* PdFe2 (Immm): EAM (force field) (remark: doubtful: it relaxed to a cell whose proportions differ from the given one's by over 8%) cell volume V (Z = 2) 74.91 Å³
* GaCu2Mg (I-4m2): r2SCAN cell volume V 111.6 Å³, number of formula units Z 2
* InBi2SbTe3Se3 (Cm): PET-OMat-S+D3(BJ) (machine-learned potential) cell volume V 593.5 Å³, number of formula units Z 2
* Y3Co7Ni2 (R-3m): r2SCAN cell volume V (hexagonal axes) 521.6 Å³, number of atoms in the cell 36, volume per atom 14.49 Å³
* RuTi6Te2 (P-62m): mBEEF cell volume V 157.2 Å³, number of atoms in the cell 9
* C15 Al2Sc (Fd-3m): PBEsol cell volume V 427.1 Å³, number of formula units Z 8
* Al2CuTi (Imm2): EAM (force field) (remark: doubtful: it relaxed to a cell whose proportions differ from the given one's by over 8%) cell volume V (8 atoms) 127.8 Å³
* ZnCo3YB (P6/mmm): r2SCAN cell volume V (12 atoms) 152.5 Å³
* chalcopyrite InAgTe2: PBE cell volume V 560.8 Å³, number of formula units Z 4, volume per atom 35.05 Å³
* ZrCuAl2 (P4/nmm): PBEsol cell volume V (8 atoms) 130.6 Å³
* Bi3Sr4 (I-43d): PBE cell volume V 1064 Å³, number of formula units Z 4
* Ba8Hf8O23(O2) (Pmmm): r2SCAN cell volume V (Z = 1) 589.2 Å³
* Zn3MgHg2SSe5 (Cm): HSE06 cell volume V (24 atoms) 601.6 Å³, volume per atom 25.06 Å³
* ReC2 (P63/mmc): PET-OMat-S (machine-learned potential) cell volume V (Z = 2) 57.25 Å³, volume per atom 9.541 Å³
* PbCaGeO4 (Fdd2): BEEF-vdW cell volume V 881.8 Å³, number of formula units Z 8
* In2TeS (R-3m): PBEsol cell volume V (hexagonal axes) 304.5 Å³, number of formula units Z 3